DFT results

Compound & Space group & Theory & Remark & Result \\
\hline
VOF & P21/m & r2SCAN+rVV10 & - & magnetic moment 2.00 μB per formula unit \\
SrSc34O6N29 & I4/m & r2SCAN & - & net moment 0.00 μB/formula unit \\
PdPo7O16 & C2, monoclinic & r2SCAN & - & total magnetic moment 0.00 μB per formula unit \\
Sr2Zr7O16 & R-3 & r2SCAN & - & net magnetic moment 0.00 μB/formula unit \\
lithium chloride & P63mc, hexagonal & r2SCAN+rVV10 & - & net magnetic moment 0.00 μB/formula unit \\
Sr2AgPdNi7Au & P-6m2 & BEEF-vdW & another spin order may be lower & magnetic moment per formula unit 2.85 μB \\
NaAlSe2 & I4/mcm, tetragonal & HSE06+D3 & - & total magnetic moment 0.00 μB per formula unit \\
Sb2AsS2 & C2/m, monoclinic & rev-vdW-DF2 & - & total magnetic moment 0.00 μB per formula unit \\
Ca6NiZn3 & Immm, orthorhombic & r2SCAN & - & magnetic moment per formula unit 0.00 μB \\
CoMnSSe & R3m, rhombohedral & PBE+rVV10L & another spin order may be lower & net moment 1.07 μB/formula unit \\
Na3Mn2SbO6 & C2/m, monoclinic & r2SCAN+U & - & total magnetic moment per formula unit 0.00 μB \\
Ta5IrGa2 & I4/mcm, tetragonal & r2SCAN & - & total spin moment per formula unit 0.00 μB \\
RaZrSe3 & P63cm, hexagonal & r2SCAN+rVV10 & - & magnetic moment per formula unit 0.00 μB \\
K4PdSn4 & C2/c, monoclinic & PBE & - & M_tot 0.00 μB per formula unit \\
Lu3HfCu4Sn4 & P-43m, cubic & r2SCAN & - & magnetic moment 0.00 μB per formula unit \\
SrPa2Pt3P3 & P-6m2, hexagonal & PBEsol & - & total spin moment 0.00 μB/formula unit \\
ScFeAu4 & P4/mmm, tetragonal & LDA & another spin order may be lower & magnetic moment per formula unit 3.00 μB \\
NiPd7Cu4 & P-1, triclinic & r2SCAN & - & total spin moment per formula unit 1.97 μB \\
Ba2NI & R-3m, rhombohedral & r2SCAN+rVV10 & - & net magnetisation per formula unit 0.00 Bohr magnetons \\
SrPb2(PF6)F5 & P1, triclinic & LDA & - & magnetic moment 0.00 μB per formula unit \\
germanium(IV) sulfide & P42/nmc, tetragonal & r2SCAN+rVV10 & - & magnetic moment per formula unit 0.00 μB \\
TaMnPb2Si2 & C2/m, monoclinic & PBE & another spin order may be lower & net moment per formula unit 3.35 μB \\
ZnNi2O3(O2) & C2/m, monoclinic & r2SCAN & the magnetic order is undecided & M_tot 2.0 μB per formula unit \\
Mg2PtCu3 & R-3m, rhombohedral & r2SCAN & - & M_tot 0.00 μB per formula unit \\
Ga3PSe3 & Pmn21, orthorhombic & r2SCAN+rVV10 & - & magnetic moment per formula unit 0.00 μB \\
Li2Mn2GaTe5 & C2, monoclinic & r2SCAN & - & magnetic moment 9.0 μB/formula unit \\
Cs2CaMgF6 & Fm-3m, cubic & HSE06 & - & total magnetic moment per formula unit 0.00 μB \\
Co2In & P63/mmc & LDA & another spin order may be lower & M_tot 2.34 μB per formula unit \\
ZrBe & Cmcm & r2SCAN & the magnetic order is undecided & net magnetisation per formula unit 0.00 Bohr magnetons \\
CuSi2BAs4 & I-4, tetragonal & r2SCAN & - & total magnetic moment 0.00 μB per formula unit \\
TiOSe & I4/m & r2SCAN+rVV10 & - & net magnetic moment 0.00 μB/formula unit \\
LuMg3 & P63/mmc, hexagonal & r2SCAN & - & net magnetisation per formula unit 0.00 Bohr magnetons \\